Calculated properties

Crystal, Symmetry, System, Method, Remark, Result, experiment
cubic Fe1 Ir1 Zr2, #225, -, r2SCAN, "metallic, and in good metals electrons carry most of the heat", ratio of bulk modulus to shear modulus 2.74; longitudinal sound velocity vL 4.91 km s⁻¹; transverse sound velocity 2.43 km s⁻¹; average sound velocity 2.73 km s⁻¹; θD 315 K; minimal lattice thermal conductivity (k_min) 0.81 W/(m·K), -
MgHf3As4, Pm-3m, -, vdW-DF3-opt1, -, min. optical phonon freq. at Γ (imag. as negative) 45.42 cm⁻¹, -
trigonal Al2 O9 Sr3 W1, #164, -, r2SCAN, -, largest ωLO among the polar modes 825 cm⁻¹, -
L12 Cu3Al, -, -, r2SCAN, -, electronic density of states near the Fermi level (within about 0.2 eV) 0.283 states/eV per atom; ⟨vF⟩ 11.08 10⁵ m/s; GH 48.66 GPa; E_Hill 131.5 GPa; elastic stiffness constant C11 168.1 GPa; elastic stiffness constant C12 137.1 GPa, "Cu3Al (bcc, Im-3m): Young's modulus = 81.4 GPa (polycrystal, 873 K)"
monolayer BiOBr on TiN(110), -, -, r2SCAN+rVV10 with HSE06 band edges, "the sheet didn't stay whole; this method failed a lab check: a barrier's change between two contacts, against spectra", p-SBH 3.83 eV, -
tetragonal Cu2 Ga1 In1 Te4, #82, -, r2SCAN+SOC, "The undoped crystal's own electrons and holes change the coefficient by 10 μV/K or more up to 10¹⁸ per cm³ at 600 K and up to 10¹⁹ at 900 K, and the second set's often at heavier doping and lower temperature too. Those values, of which some even have their sign reversed, hang on the gap, and on giving electrons and holes the same relaxation time. r2SCAN usually makes a gap too narrow. HSE06 gives these bands a gap of 1.00 eV", 300 K thermoelectric power (TEP) without doping -566 uV/K; 600 K thermoelectric power (TEP) without doping -272 uV/K; 900 K thermoelectric power (TEP) without doping -169 uV/K, -
orthorhombic lithium antimonate (LiSbO3), #52, p-type conduction, HSE06+SOC, -, thermopower S with 1e+18 carriers/cm³ at room temperature 642 uV/K; thermopower S with 1e+19 carriers/cm³ at room temperature 444 uV/K; thermopower S with 1e+20 carriers/cm³ at room temperature 250 uV/K; thermopower S with 1e+21 carriers/cm³ at room temperature 87 uV/K, -
orthorhombic La4 S1 Sb2 Te1, #74, -, r2SCAN+rVV10, -, CIE L* 62; colour parameter a* -1; CIELAB b* -3; chroma in the CIE L*a*b* colour space 3, -
monoclinic sodium yttrium pyrophosphate (NaYP2O7), #4, -, r2SCAN, -, band center of the strongest IR absorption 929 cm⁻¹; integrated molar absorption coefficient of the strongest IR band 1486 km/mol; total infrared absorption intensity 8022 km/mol; largest ωLO among the polar modes 1242 cm⁻¹, -
triclinic Cu1 Ir1 Mn1 O6, #2, -, r2SCAN+U, -, EFG tensor eigenvalue Vzz for Mn 1.61 ×10²¹ V/m²; (Vxx − Vyy)/Vzz at the Mn site 0.60; magnitude of the Mn quadrupole coupling constant 12.9 MHz; highest nuclear quadrupole resonance frequency of manganese 3.64 MHz, -
rhombohedral uranyl fluoride (UO2F2), #166, "2D slab, number of layers: 3", rVV10, -, energy of cleavage 0.26 J/m2, -
LaMn2SiN, Cmcm, -, r2SCAN, -, elastic constant C11 185 GPa; elastic constant C12 44.6 GPa; elastic constant C13 76.6 GPa; elastic constant C22 193 GPa; elastic constant C23 32.2 GPa; elastic constant C33 184 GPa, -
KInO2, P63/mmc, +2% biaxial strain in the (11-20) plane, r2SCAN+D4, -, min. optical phonon freq. at Γ (imag. as negative) 49.79 cm⁻¹; ⟨ε∞⟩ 3.602; direction-averaged n(0) 1.898, -
monoclinic Cu2 Ni2 Zn1, #12, -, r2SCAN, -, plasma frequency 5.78 eV; r.m.s. Fermi speed 4.96 ×10⁵ m/s; ρ·λ 7.99 ×10⁻¹⁶ Ω m²; smallest principal plasma frequency 5.57 eV; maximum plasma energy ħω_p 6.11 eV; resistivity scaling figure of merit ρλ for the best axis 7.63 ×10⁻¹⁶ Ω m², -
rhombohedral Cu1 Fe1 O6 Sb2, #146, -, PBEsol, -, total magnetic moment per atom 0.50 μ_B/atom, -
orthorhombic calcium peroxide (CaO2), #33, "(210) surface plane, outermost layer O, subsurface Ca, from the bulk band edges", HSE06, -, valence band maximum below the vacuum level 5.61 eV, -
Cu2CdGeTe2S2, C2, -, r2SCAN, -, mass per unit volume 5.48 g/cm3; decomposition energy (negative if stable) 41 meV atom⁻¹; cohesive energy 3.24 eV/atom, -
CaLaPdAg, F-43m, -, r2SCAN, -, theoretical bandgap energy 0.00 eV, -
rhombohedral Ag1 Cl8 K4 Na3, #166, -, r2SCAN+rVV10 shifted to the HSE06 gap, -, photon energy hν at the 1 per micron onset of direct absorption 6.26 eV; theoretical energy difference ΔE (absorption onset minus band gap) 1.25 eV; photon energy hν at the 10 per micron onset of direct absorption 6.87 eV; α at 589 nm (direct transitions only) 0.00 per μm; limiting efficiency of a 0.5-micrometre-thick solar cell based on the direct absorption spectrum 0.0 %, -
hexagonal Se6 Sr1 Ta3, #193, -, r2SCAN+rVV10, -, interband ε2 at 3 eV 7.1; interband ε2 at 5 eV 11, -
tetragonal Ag2 Hg1 Se4 Si1, #121, -, PET-MAD-S 1.6 (machine-learned potential), -, min. optical phonon freq. at Γ (imag. as negative) 17.91 cm⁻¹, -
orthorhombic Ca3 Pb1 Te4, #47, -, r2SCAN+rVV10, -, theoretical bandgap energy 1.94 eV, -
GaP, R-3m, -, GW (G₀W₀@PBE), -, theoretical minimum direct band gap 1.868 eV, GaP (F-43m): smallest direct gap = 2.9 eV (300 K)
tetragonal ordered LiIn0.75Ga0.25, #123, at the lattice parameters of Mg4In3Ga, HSE03, -, electronic density of states near the Fermi level (within about 0.2 eV) 0.367 states/eV per atom, -
triclinic C5H11NO5S, #2, -, r2SCAN+rVV10 shifted to the HSE06 gap, -, photon energy hν at the 1 per micron onset of direct absorption 7.25 eV; theoretical energy difference ΔE (absorption onset minus band gap) 0.31 eV; photon energy hν at the 10 per micron onset of direct absorption 8.79 eV; α at 589 nm (direct transitions only) 0.00 per μm; limiting efficiency of a 0.5-micrometre-thick solar cell based on the direct absorption spectrum 0.0 %, -
rhombohedral Mg2 Mo1 O6 Zn1, #146, -, r2SCAN, signs depend on the cell's orientation, linear electro-optic coefficient r33 -20.7 pm/V; linear electro-optic coefficient r13 -5.84 pm/V; linear electro-optic coefficient r51 -5.36 pm/V; linear electro-optic coefficient r11 1.11 pm/V; linear electro-optic coefficient r22 -1.07 pm/V; linear electro-optic coefficient r41 -0.06 pm/V, -
hexagonal aluminum monoselenide (AlSe), #194, -, r2SCAN+rVV10, -, "r2SCAN phonon thermal conductivity in the a direction at room temperature from Boltzmann transport theory 35.22 W/(m·K); r2SCAN lattice thermal conductivity κL in the b direction at room temperature from the phonon Boltzmann equation 35.22 W/(m·K); lattice contribution to the c-axis thermal conductivity at room temperature from Boltzmann transport theory at the r2SCAN level 2.00 W/(m·K); phonon mean-free-path at a normalised accumulated thermal conductivity of 0.5 at room temperature (Peierls–Boltzmann equation, r²SCAN) 99.9 nm; Tr(κL)/3 of the isotopically pure material at room temperature (BTE, r2SCAN functional) 27.61 W/(m·K); 4-phonon to total scattering rate ratio for heat-carrying modes (phonon BTE, r2SCAN, 300 K) 10.4 %", -
TaNbVMo, F-43m, -, r2SCAN, -, largest local spin moment inside an integration sphere 1.47 μB, -
cubic O6 Re1 Tc1, #225, -, r2SCAN, -, total magnetic moment per atom 0.00 μ_B/atom, -
tetragonal Pt4 Ru1 Sc5, #123, -, r2SCAN, -, "absorption cross section per particle volume (C_abs/V) for a small sphere immersed in water, 400 to 700 nm 27 μm²/μm³; absorption cross section per particle volume (C_abs/V) for a small sphere immersed in water, 700 to 1350 nm 4.9 μm²/μm³", -
monoclinic bismuth dioxide (BiO2), #15, "fluorine on the oxygen site, frac. coords [0.18, 0.44, 0.66], Wyckoff symbol 8f", r2SCAN with HSE06 band edges, further charges may be stable, transition level ε(+/-) measured from the VBM 2.10 eV; transition level ε(+/-) measured down from the CBM 0.24 eV, -
orthorhombic Ba2 O7 Ta2, #63, temperature: 600 K, r2SCAN, -, phonon thermal conductivity (κph) 2.1 W/(m·K); isotopically pure κph 2.1 W/(m·K); lattice thermal conductivity of a polycrystal with 100 nm grains 1.9 W/(m·K); phonon thermal diffusivity 0.80 mm²/s; ρc_v 2.62 MJ/(m³ K); mode-heat-capacity-weighted average anharmonic linewidth as a percentage of frequency 6.3, -